{"compound": "Pt₄Mo", "space_group": "R3̄m, no. 166", "method": "MACE-MPA-0 (machine-learned potential)", "softest optical mode frequency at q = 0 (negative if unstable) [1/cm]": 41.55}
{"compound": "VCuZn", "space_group": "I4mm", "method": "r2SCAN meta-GGA", "mean net atomic charge of V from Bader analysis [e]": 0.71, "mean net atomic charge of Cu from Bader analysis [e]": -0.47, "mean net atomic charge of Zn from Bader analysis [e]": -0.23}